Calculations on the neutral V_Ag defect (site 2 of 2) in triclinic AgH2SO5 in P-1 (vs. pure elements, 36 atoms/cell) with HSE (remark: doubtful: it includes the strain energy of another functional's geometry) yield a formation energy of 1.6 eV.